Simulation summary

crystal  symmetry  theory  abs. cross section per particle volume (small sphere in water, 400–700 nm) [μm²/μm³]  abs. cross section per particle volume (small sphere in water, 700–1350 nm) [μm²/μm³]
Au3MgBa4  Pmm2  r²SCAN  43  7.2
Y5CaS6  C2/m  r²SCAN  61  3.0
Ti3PdTe6  R-3  r²SCAN  16  7.0
CuBaP  Cmcm  r2SCAN+rVV10  12  3.5
Zr3Te2S4  P3m1  r2SCAN+rVV10  14  3.3
PdZr2Hf  P4/mmm  r²SCAN  17  3.8
Sn2Rh3Ca  P6mm  r²SCAN  24  4.5
ScBe13  Fm-3c  r²SCAN  15  8.0
NiPSe4  C2/m  r2SCAN+rVV10  12  5.2
BiZrHfAs  P63mc  r²SCAN  11  6.1
Ga4Rh3  R-3m  r²SCAN  21  6.7
CrInSe2  R3m  r²SCAN  10  3.3
Ni4ZrY  F-43m  r²SCAN  14  3.1
Pt8Pd2Ge  C2/m  r²SCAN  13  2.6
MgTiPd2Ga2  P-3m1  r²SCAN  15  7.0
Zn3Nb3C  Fd-3m  r²SCAN  13  4.8
Cr2MoV  P4/mmm  r²SCAN  7.2  4.4
Ag6RaSe4  I4/mmm  r²SCAN  9.3  3.2
InNbTaC  P-3m1  r²SCAN  11  6.1
Ga2AuNb3  Cmmm  r²SCAN  12  5.5
NiFe  I41/amd  r²SCAN  14  4.9
SrMgCu4  F-43m  r²SCAN  29  4.8
AuZn  I41/amd  r²SCAN  13  3.0
Ca3Mg9Rh2  Immm  r²SCAN  27  3.9
Pd5Ge  Cmmm  r²SCAN  17  3.8
YbGa2Ge3  Cmc21  r²SCAN  6.1  2.9
Al3W2V4C3  C2/c  r²SCAN  12  6.3
SnIn6Ba2  P-3m1  r²SCAN  14  3.7
Ca2In5Ga  I4/mmm  r²SCAN  9.5  1.8